First-principles data

With r²SCAN, we obtain for NiCo$_2$SiGe (space group P$\bar{6}$m2) (at 3 gigapascals) a (ρλ)_c of 14.99 10⁻¹⁶ Ω m².
Calculations on Y$_2$CoRhO$_6$ (space group P2$_1$/c) with r2SCAN+U yield an Y 4d PDOS per atom integrated over occupied states of 1.2, a VBM-referenced center of mass of the occupied Y 4d partial DOS of -4.08 eV, a Co 3d PDOS per atom integrated over occupied states of 7.2, a VBM-referenced center of mass of the occupied Co 3d partial DOS of -2.90 eV, a Rh 4d PDOS per atom integrated over occupied states of 7.3 and a VBM-referenced center of mass of the occupied Rh 4d partial DOS of -2.51 eV.
Calculations on LuScTiCo3 (space group C2/m) with MACE-MPA-0 (machine-learned potential) yield a compression modulus of 108 GPa.
Calculations on a strontium dopant on a silver site (Sr$_\text{Ag}$) in AgGaSiS$_4$ (space group I$\bar{4}$) (at the chemical potential limit most favorable to the defect) with r2SCAN with HSE06 band edges (remark: further charges may be stable) yield an E$_{form}$ at the VBM (q = +1) of -0.16 eV, an E$_{form}$ at the VBM (q = -1) of 5.67 eV, an E$_{form}$ at the VBM (q = -2) of 8.96 eV and an E$_{form}$ at the VBM (q = -3) of 12.15 eV.
With GGA-PBEsol, we obtain for CaAl (space group P63/mmc) (remark: doubtful) a density of electronic states g(E) within roughly 0.2 eV on either side of the Fermi level of 0.639 states/eV per atom.
With r²SCAN, we obtain for La$_8$Zn$_2$In (space group C2/m) a width of the hyperbolic frequency range of 0.00 eV and a mean imaginary part of the interband dielectric function from 800 to 2500 nm of 55.
With r²SCAN, we obtain for Hf$_2$AgC (space group Cmcm) a ΔE$_f$ of -0.59 eV atom⁻¹.
With r²SCAN, we obtain for the (11$\bar{2}$0) face of PtPdAgB (space group R3m) (7.7-Å-thick slab) a work function φ of 4.86 eV.
Calculations on Mg3VRh4 (space group P4/mmm) with r²SCAN yield a bulk modulus under hydrostatic loading of 144 GPa.
Calculations on powellite (CaMoO$_4$) (+3% strain applied along the [110] axis) with HSE06+BSE yield a binding energy E$_b$ of the lowest-energy direct exciton of 1.405 eV, a first bright exciton energy E$_X$ of 3.944 eV and a refractive index n at 589 nm with electron-hole interaction of 2.072. As measured, unstrained CaMoO4 (powellite, tetragonal, I41/a) has a refractive index of 1.974 (at 589 nm).
With HSE, we obtain for CeRu4P12 (space group Im-3) a largest absolute integrated magnetization in any Ce atomic sphere of 0.93 Bohr magnetons.
With r²SCAN, we obtain for Eu$_2$PtSi$_3$ (space group P6/mmm) a net spin moment of 1.15 Bohr magnetons per atom.
With r2SCAN+rVV10, we obtain for Ba$_3$Zn$_2$Bi$_4$ (space group C2/m) a free-carrier plasma frequency of 1.61 eV, a root-mean-square Fermi velocity of 4.52 ×10⁵ m/s, a ρ$_0$ × λ of 92.5 ×10⁻¹⁶ Ω m², a minimum plasma frequency of 0.55 eV, a max. plasma freq. of 2.12 eV and a ρλ product along the best axis of 56.8 ×10⁻¹⁶ Ω m².
With r²SCAN, we obtain for Ti$_2$Ni$_2$SnSb (space group R3m) a shortest Ni–Sb bond length of 2.54 Å, a shortest Ti–Ni bond length of 2.54 Å and a shortest Ni–Sn bond length of 2.56 Å.
With r²SCAN, we obtain for LaRuAsN (space group P4/nmm) a compression modulus of 155 GPa.
Calculations on a lithium dopant on a mercury site (Li$_\text{Hg}$) in AgCuHgSiS$_4$ (space group I$\bar{4}$) (at the chemical potential limit most favorable to the defect) with r2SCAN with HSE06 band edges yield a formation energy (E$_F$ = E$_g$/2) of 0.25 eV.